## tetragonal Zr10CrSb5 in I422, No. 97
revPBE results
conventional cell volume: 712.8 Å³
number of formula units Z: 2